Simulation summary

Task: estimate the r2SCAN+rVV10 shifted to the HSE06 gap result for C13H7CdNO5 in P-1, triclinic.
Answer: n (λ = 589 nm, E at 39° to b) 1.62, n(589 nm) at 38° from the a axis 1.91 and refractive index at 589 nm at 54° to the c axis 2.25

Q: What does r2SCAN+rVV10 shifted to the HSE06 gap give for CmBr3 in Cmcm, orthorhombic?
A: The index of refraction for a-polarized light (589 nm) is 2.18, the refractive index n_b at 589 nm is 2.06 and the refractive index along the c axis at 589 nm is 2.14.

Q: What does r2SCAN+rVV10 shifted to the HSE06 gap give for InAlS3 in P21/m, monoclinic?
A: The refractive index at 589 nm at 6° to the c axis is 2.43, the refractive index n_b at 589 nm is 2.47 and the refractive index nearly perpendicular to (100) at a wavelength of 589 nm is 2.75.

Task: estimate the r2SCAN+U+rVV10 shifted to the HSE06 gap result for CsPuVI6 in P312.
Answer: ordinary refractive index at 589 nm 1.93 and refractive index along the c axis at 589 nm 1.87

Q: What does r2SCAN+rVV10 shifted to the HSE06 gap give for Sr2LaInSe5 in Cmc21?
A: The index of refraction for a-polarized light (589 nm) is 2.79, the refractive index n_b at 589 nm is 2.72 and the refractive index along the c axis at 589 nm is 2.85.

Q: What does r2SCAN shifted to the HSE06 gap give for Zr2ON2 in P1?
A: The n(589 nm) at 42° from the a axis is 2.67, the n (λ = 589 nm, E at 32° to b) is 2.69 and the refractive index at 589 nm at 45° to the c axis is 2.71.

Task: estimate the r2SCAN shifted to the HSE06 gap result for BaSr2IrO6 in P21/c.
Answer: refractive index along the c axis at 589 nm 2.47, refractive index n_b at 589 nm 2.53 and refractive index along a* (λ = 589 nm) 2.68

Task: estimate the r2SCAN shifted to the HSE06 gap result for Cs3NaOs2O9 in P63/mmc, hexagonal.
Answer: ordinary refractive index at 589 nm 2.23 and refractive index along the c axis at 589 nm 0.22

Q: What does r2SCAN+rVV10 shifted to the HSE06 gap give for pentaborane(11) in P21/c, monoclinic?
A: The refractive index n_b at 589 nm is 1.61, the refractive index n for 589 nm light polarised normal to (001) is 1.68 and the index of refraction for a-polarized light (589 nm) is 1.72.

Q: What does r2SCAN+rVV10 shifted to the HSE06 gap give for germane in P212121, orthorhombic?
A: The index of refraction for a-polarized light (589 nm) is 1.63, the refractive index n_b at 589 nm is 1.64 and the refractive index along the c axis at 589 nm is 1.64.

Q: What does r2SCAN shifted to the HSE06 gap give for Ac2AgSbO6 in C2/m, monoclinic?
A: The refractive index n_b at 589 nm is 2.06, the n(589 nm) at 10° from the a axis is 2.06 and the refractive index at 589 nm at 22° to the c axis is 2.10.

Task: estimate the r2SCAN+rVV10 shifted to the HSE06 gap result for C15H26O3S in P1, triclinic.
Answer: n(589 nm) at 8° from the a axis 1.63, refractive index at 589 nm at 18° to the c axis 1.65 and n (λ = 589 nm, E at 39° to b) 1.67

Q: What does r2SCAN+rVV10 shifted to the HSE06 gap give for Ba2SnS4 in P21/m, monoclinic?
A: The refractive index n_b at 589 nm is 2.28, the refractive index along a* (λ = 589 nm) is 2.30 and the refractive index along the c axis at 589 nm is 2.34.

Task: estimate the r2SCAN shifted to the HSE06 gap result for Nd2Te4O11 in C2/c.
Answer: refractive index at 589 nm at 46° to the c axis 1.98, refractive index n_b at 589 nm 2.12 and n(589 nm) at 31° from the a axis 2.23

Task: estimate the r2SCAN+rVV10 shifted to the HSE06 gap result for ordered Cs1.5RbK0.5As in P3m1, trigonal.
Answer: ordinary refractive index at 589 nm 1.92 and refractive index along the c axis at 589 nm 3.20

Q: What does r2SCAN+rVV10 shifted to the HSE06 gap give for NaCeSe4 in P4/nbm, tetragonal?
A: The ordinary refractive index at 589 nm is 3.63 and the refractive index along the c axis at 589 nm is 2.54.

Task: estimate the r2SCAN+U shifted to the HSE06 gap result for FrCoF4 in P-1, triclinic.
Answer: n(589 nm) at 39° from the a axis 1.55, refractive index at 589 nm at 22° to the c axis 1.58 and n (λ = 589 nm, E at 32° to b) 1.63

Q: What does r2SCAN shifted to the HSE06 gap+SOC give for Rb2Cd2Po2S in C2/m, monoclinic?
A: The n(589 nm) at 48° from the a axis is 2.77, the refractive index at 589 nm at 16° to the c axis is 2.80 and the refractive index n_b at 589 nm is 3.18.

Task: estimate the r2SCAN shifted to the HSE06 gap+SOC result for US2O9 in P-1.
Answer: n (λ = 589 nm, E at 8° to b) 1.66, refractive index at 589 nm at 36° to the c axis 1.68 and n(589 nm) at 46° from the a axis 1.76

Task: estimate the r2SCAN+U shifted to the HSE06 gap result for NiAu2AlO6 in C2/c, monoclinic.
Answer: 589 nm index of refraction with vibration direction nearly normal to (001) 2.51, refractive index n_b at 589 nm 3.05 and n(589 nm) at 3° from the a axis 3.06

Q: What does r2SCAN+rVV10 shifted to the HSE06 gap give for DyCo(CN)6·4H2O in Cmcm, orthorhombic?
A: The index of refraction for a-polarized light (589 nm) is 1.67, the refractive index n_b at 589 nm is 1.66 and the refractive index along the c axis at 589 nm is 1.65.

Task: estimate the r2SCAN+U+rVV10 shifted to the HSE06 gap result for Tl3Mn2PdCl9 in P-3m1, trigonal.
Answer: ordinary refractive index at 589 nm 2.35 and refractive index along the c axis at 589 nm 2.28

Q: What does r2SCAN+rVV10 shifted to the HSE06 gap give for C11H16O3 in C2221, orthorhombic?
A: The index of refraction for a-polarized light (589 nm) is 1.68, the refractive index n_b at 589 nm is 1.62 and the refractive index along the c axis at 589 nm is 1.61.

Q: What does r2SCAN shifted to the HSE06 gap give for KGaAsH in P3m1, trigonal?
A: The ordinary refractive index at 589 nm is 3.29 and the refractive index along the c axis at 589 nm is 2.40.